compound; symmetry; method; result
Mn4AlIn3; I4/mmm; MACE-MPA-0 (machine-learned potential); "unit cell volume 266.2 Å³; number of atoms in the cell 16; volume per atom 16.63 Å³"
Au7 Pd4; No. 2; DFT (r2SCAN); unit-cell volume (Z = 1) 181.6 Å³
As4 Ni3 O14; No. 2; PBE+U; volume of the unit cell (Z = 1) 263.6 Å³
Cd1 Cu4 Mg2 O7; No. 160; DFT (r2SCAN); "cell volume V (hexagonal axes) 504.0 Å³; number of atoms in the cell 42; volume per atom 12.00 Å³"
ordered Nb₃Se₁.₅S₀.₅; No. 38; rev-vdW-DF2; conventional cell volume (20 atoms) 379.2 Å³
Ge1 P2 Pt1; No. 60; r2SCANh; "unit cell volume 540.5 Å³; number of atoms in the cell 32; volume per atom 16.89 Å³"
Ir1 Mo3 Nb4; No. 47; DFT (PBEsol); unit cell volume (8 atoms) 129.4 Å³
Ga1 N3 Sc2; No. 164; PET-MAD-S 1.6 (machine-learned potential); "unit cell volume 63.80 Å³; number of atoms in the cell 6"
As4 Cd1 Sn2 Zn1; No. 82; hybrid DFT (HSE06); "unit cell volume 430.9 Å³; number of formula units Z 2"
S3 Zr1; No. 63; HSE06+D3; volume of the conventional unit cell (16 atoms) 343.5 Å³
Al3BNP3; Cm; PET-OMAD-S+D3(BJ) (machine-learned potential); unit cell volume (Z = 2) 241.0 Å³
Ba3 S4 Si1 Te1; No. 62; HSEsol; "unit-cell volume (Z = 4) 1023 Å³; volume per atom 28.42 Å³"